| Crystal | Symmetry | Theory | Remark | Result |
|---|---|---|---|---|
| LiCoCr4O8 | F-43m | r²SCAN+U | the magnetic order is undecided | net magnetic moment 2.00 μB/formula unit |
| La2Sc3In4 | P21/c, no. 14 | DFT-r2SCAN | - | net magnetic moment 0.00 μB per formula unit |
| Hf2VSi2 | P4/mbm, no. 127 | DFT-r2SCAN | - | net magnetic moment 0.00 μB/formula unit |
| Cs2SeS | P21/c, no. 14 | r²SCAN+rVV10 | - | total spin moment 0.00 μB per formula unit |
| FeIr2Rh | I-4m2, no. 119 | LAK | other calculations of this phase find no net moment | magnetic moment 3.81 μB/formula unit |
| Ca4MnBN6 | I-42m, no. 121 | DFT-r2SCAN | - | net magnetic moment 0.00 μB/formula unit |
| Sn2GeSi | I-42d, no. 122 | r²SCAN+rVV10 | - | magnetic moment 0.00 μB/formula unit |
| Ba2Mn3As4 | Imm2, no. 44 | DFT-r2SCAN | - | magnetic moment 0.00 μB/formula unit |
| Cs2HgPb | P63/mmc | r²SCAN+rVV10 | - | net magnetic moment 0.00 μB per formula unit |
| HfSeCl2 | Immm, no. 71 | r²SCAN+D4 | - | total magnetic moment 0.00 μB per formula unit |
| Sc2TiO5 | Cmc21, no. 36 | r²SCAN+U | - | total magnetic moment per formula unit 0.00 μB |
| Cs2CaMn2Te4 | C2/m, no. 12 | CAM-B3LYP | - | total magnetic moment 0.00 μB per formula unit |